* intermetallic Au2AgSn (No. 38): DFT (r2SCAN) cell volume V 305.4 Å³, number of formula units Z 4
* Th2S3 (thorium sulfide) (No. 62): PET-OMATPES (a learned potential that was trained on r2SCAN), at its own relaxed structure and not DFT's conventional cell volume 469.6 Å³, number of formula units Z 4
* intermetallic TaNi4Bi (No. 129): DFT (r2SCAN) unit cell volume 185.0 Å³, number of formula units Z 2
* Zr8Sn2C4SbAs (No. 44): MACE-MPA-0 (machine-learned potential) unit cell volume 559.5 Å³, number of atoms in the cell 32
* TmIrO4 (P2/c): DFT (r2SCAN) cell volume V (Z = 2) 145.8 Å³
* Sr4Bi2O (strontium bismuth oxide) (No. 139): r2SCAN+rVV10 unit cell volume (14 atoms) 436.2 Å³
* Sc2Ti3N4 (scandium titanium nitride) (No. 164): MACE-MPA-0 (machine-learned potential) unit-cell volume 102.2 Å³, number of formula units Z 1
* Sr2MnTeO6 (Fm-3m): DFT (r2SCAN) unit-cell volume 518.4 Å³, number of atoms in the cell 40
* MgSc7In23TcS48 (No. 146): r2SCANh unit cell volume (hexagonal axes, 240 atoms) 5213 Å³
* ScCu3In2O6 (scandium copper indium oxide) (No. 12): DFT (PBEsol) unit cell volume 320.5 Å³, number of formula units Z 2
* Cs2LiAlCl6 (cesium lithium aluminum chloride) (No. 225): r2SCAN+rVV10 cell volume V 997.2 Å³, number of formula units Z 4
* intermetallic FePtCuNi2 (No. 6): MACE-MPA-0 (machine-learned potential) volume of the unit cell 126.3 Å³, number of formula units Z 2, volume per atom 12.63 Å³
* RuO2 (ruthenium oxide) (No. 87): DFT (r2SCAN) volume of the conventional unit cell 315.6 Å³, number of atoms in the cell 24, volume per atom 13.15 Å³
* LaYNi4Si4 (lanthanum yttrium nickel silicide) (No. 65): hybrid DFT (HSE06) cell volume (20 atoms) 309.0 Å³
* Cd8STe7 (No. 47): PET-OMat-S (machine-learned potential) volume of the unit cell 446.0 Å³, number of formula units Z 1, volume per atom 27.87 Å³
* intermetallic Pd2TiIn (No. 225): DFT (r2SCAN) unit cell volume 262.2 Å³, number of formula units Z 4, volume per atom 16.39 Å³